First-principles data

## Y2ScVO6 [R3]
r2SCAN+U results
energy above hull: 59 meV/atom
density: 5.00 g/cm³

## LiAlTe2 [I-42d]
r2SCAN+rVV10 results
energy above hull: 0.0 meV/atom
cohesive energy: 3.42 eV/atom
density: 4.05 g/cm³
formation energy with spin-orbit coupling: -0.818 eV/atom

## monoclinic NaIrS₂O₈ [No. 12]
DFT-r2SCAN results
energy above hull: 0.0 meV/atom
cohesive energy: 4.45 eV/atom
density: 4.61 g/cm³
formation energy with spin-orbit coupling: -1.390 eV/atom

## orthorhombic Rh₂CuF₁₁ [No. 45]
r2SCAN+U+rVV10 results
energy above hull: 67 meV/atom
density: 4.15 g/cm³

## monoclinic C₂H₁₀Br₂N₄OS₂ [No. 13]
r2SCAN+rVV10 results
energy above hull: 95 meV/atom
cohesive energy: 3.75 eV/atom
density: 2.14 g/cm³

## monoclinic TiSbO₃Cl [No. 12]
r2SCAN+rVV10 results
energy above hull: 29 meV/atom
cohesive energy: 5.26 eV/atom
density: 4.53 g/cm³
formation energy with spin-orbit coupling: -2.323 eV/atom

## trigonal PuCs₂F₆ [No. 164]
r2SCAN+U results
energy above hull: 0.0 meV/atom
density: 5.55 g/cm³

## triclinic AgMgS₂O₈ [No. 2]
DFT-r2SCAN results
energy above hull: 65 meV/atom
cohesive energy: 4.28 eV/atom
density: 3.68 g/cm³

## trigonal MnNaTeO₆ [No. 163]
DFT-r2SCAN results
energy above hull: 102 meV/atom
cohesive energy: 4.04 eV/atom
density: 4.45 g/cm³
formation energy with spin-orbit coupling: -1.410 eV/atom

## tetragonal AcTlOBr₂ [No. 129]
r2SCAN+rVV10 results
energy above hull: 96 meV/atom
cohesive energy: 4.70 eV/atom
density: 6.45 g/cm³
formation energy with spin-orbit coupling: -2.261 eV/atom

## cubic YbNaFr₂At₆ [No. 225]
r2SCAN+rVV10 results
remark: One compound that might be among its lowest competing phases, Yb6At13 (structure by analogy, space group P-1, with 38 atoms in its primitive cell), went uncalculated, so the energy above the hull may be too low
energy above hull: 24 meV/atom

## monoclinic NiCuPbF₆ [No. 15]
r2SCAN+U results
energy above hull: 29 meV/atom
density: 5.75 g/cm³
formation energy with spin-orbit coupling: -2.189 eV/atom

## tetragonal BaKHI₂ [No. 129]
r2SCAN+rVV10 results
energy above hull: 27 meV/atom
cohesive energy: 3.21 eV/atom
density: 4.20 g/cm³
formation energy with spin-orbit coupling: -1.521 eV/atom

## monoclinic CuP₄I [No. 4]
DFT-r2SCAN results
energy above hull: 11 meV/atom
cohesive energy: 3.24 eV/atom
density: 3.70 g/cm³
formation energy with spin-orbit coupling: -0.123 eV/atom

## rhombohedral OsInMg₂O₆ [No. 146]
DFT-r2SCAN results
energy above hull: 33 meV/atom
cohesive energy: 5.13 eV/atom
density: 6.76 g/cm³
formation energy with spin-orbit coupling: -2.033 eV/atom

## tetragonal Cu₂Ba₃O₄F₂ [No. 139]
DFT-r2SCAN results
energy above hull: 24 meV/atom
cohesive energy: 4.93 eV/atom
density: 6.19 g/cm³

## monoclinic TiCs₂Te₂S [No. 12]
r2SCAN+rVV10 results
energy above hull: 40 meV/atom
cohesive energy: 3.73 eV/atom
density: 3.93 g/cm³
formation energy with spin-orbit coupling: -1.302 eV/atom

## rhombohedral Rh₃CaSr₂O₈ [No. 160]
DFT-r2SCAN results
energy above hull: 128 meV/atom
cohesive energy: 5.01 eV/atom
density: 5.54 g/cm³

## monoclinic VCe₂K₂S₆ [No. 12]
r2SCAN+rVV10 results
energy above hull: 95 meV/atom
cohesive energy: 4.86 eV/atom
density: 3.42 g/cm³

## MgNiP2O7 [P21/c]
r2SCAN+U results
energy above hull: 1 meV/atom
density: 3.59 g/cm³

## CsFeO4 [Pnma]
r2SCAN+U results
energy above hull: 351 meV/atom
density: 3.70 g/cm³

## trigonal IrKIO₆ [No. 149]
DFT-r2SCAN results
energy above hull: 52 meV/atom
cohesive energy: 3.74 eV/atom
density: 5.35 g/cm³
formation energy with spin-orbit coupling: -0.821 eV/atom

## Cs2Cr4O13 [P21/c]
DFT-r2SCAN results
energy above hull: 18 meV/atom
cohesive energy: 4.64 eV/atom
density: 3.30 g/cm³

## RbNiBr3 [P63/mmc]
r2SCAN+U+rVV10 results
energy above hull: 0.0 meV/atom
density: 4.49 g/cm³

## orthorhombic GePSe [No. 52]
r2SCAN+rVV10 results
energy above hull: 0.0 meV/atom
cohesive energy: 3.61 eV/atom
density: 4.14 g/cm³

## cubic PuCaCs₂Cl₆ [No. 225]
r2SCAN+rVV10 results
energy above hull: 29 meV/atom
cohesive energy: 4.02 eV/atom
density: 3.85 g/cm³
formation energy with spin-orbit coupling: -2.451 eV/atom

## cubic Cu₃LiK₄F₁₂ [No. 229]
DFT-r2SCAN results
energy above hull: 0.0 meV/atom
cohesive energy: 3.88 eV/atom
density: 3.80 g/cm³

## monoclinic Co₂Sr₂O₅ [No. 8]
r2SCAN+U results
energy above hull: 57 meV/atom
density: 4.96 g/cm³

## V3O5 [P-1]
r2SCAN+U results
energy above hull: 0.0 meV/atom
density: 4.69 g/cm³
measured: V3O5 (P2/c): density = 4.73 g/cm³

## rhombohedral MgPbAg₂Cl₆ [No. 146]
r2SCAN+rVV10 results
energy above hull: 50 meV/atom
cohesive energy: 3.24 eV/atom
density: 4.48 g/cm³
formation energy with spin-orbit coupling: -1.294 eV/atom

## orthorhombic ReRbCl₄ [No. 63]
r2SCAN+rVV10 results
energy above hull: 46 meV/atom
cohesive energy: 3.76 eV/atom
density: 4.45 g/cm³
formation energy with spin-orbit coupling: -1.404 eV/atom

## rhombohedral CdAgTeBr [No. 160]
r2SCAN+rVV10 results
energy above hull: 112 meV/atom
cohesive energy: 2.56 eV/atom
density: 5.47 g/cm³
formation energy with spin-orbit coupling: -0.434 eV/atom